Within LDA, orthorhombic Ge1 S4 Se4 Sn3 in P222, #16 is found to have a cell volume of 322.6 Å³ and a number of formula units Z of 1. Within r2SCAN+rVV10, orthorhombic dialuminum tritelluride in Imm2, #44 is found to have a unit cell volume of 318.9 Å³, a number of atoms in the cell of 10 and a volume per atom of 31.89 Å³. Within CHGNet 0.3.0 (machine-learned potential), LaNi2B2C in I4/mmm is found to have a cell volume V of 141.3 Å³ and a number of formula units Z of 2. Within PET-OMAD-S (machine-learned potential), rhombohedral mercury indium bismuth selenide (HgInBiSe) in R3m, #160 is found to have a volume of the unit cell (hexagonal axes) of 401.1 Å³ and a number of atoms in the cell of 12.